First-principles data

BaPdSi3 [I4mm], (100) facet, t_film = 6.6 Å
functional: HISS
work function Φ: 3.6 eV